Calculated properties

## hexagonal Co₂Pd [P6̄m2]
GGA-PBEsol results
remark: another spin order may be lower
magnetic moment: 3.78 μB per formula unit

## orthorhombic PaZrCo [Fddd]
r²SCAN results
total magnetic moment: 0.00 μB/formula unit

## ZnS2 [Pa-3]
HSE06 results
net magnetic moment: 0.00 μB per formula unit

## rhombohedral KInO₂ [R3̄m]
HSE06+D3 results
total magnetic moment per formula unit: 0.00 μB